Simulation summary

According to PBE, cubic magnesium oxide (Fm3̄m) has a unit cell volume of 76.60 Å³ and a number of atoms in the cell of 8.
At the HISS level, hexagonal Zr₂TiC (P6̄m2) shows a unit cell volume (8 atoms) of 136.5 Å³.
At the r2SCAN+U level, monoclinic FeMoO₃ (C2/m) shows a unit cell volume of 244.4 Å³ and a number of formula units Z of 4.
At the PET-OMat-S (machine-learned potential) level, tetragonal TaVCN (P4/mmm) shows a unit cell volume (Z = 1) of 40.67 Å³ and a volume per atom of 10.17 Å³.
At the r2SCAN+D4 level, rhombohedral CuNbBr₃Cl₃ (R3) shows a unit cell volume (hexagonal axes, Z = 3) of 638.2 Å³ and a volume per atom of 26.59 Å³.
At the r2SCAN+U level, monoclinic KNi₃(PO₄)(P₂O₇) (P2₁/c) shows a unit cell volume (Z = 4) of 808.6 Å³ and a volume per atom of 11.23 Å³.
According to PBEsol, cubic Al₃GaAs₄ (P4̄3m) has a unit cell volume (8 atoms) of 185.5 Å³.
At the r2SCAN level, Zr2Pd2P3 (R-3m) shows a unit cell volume (hexagonal axes, 21 atoms) of 362.5 Å³.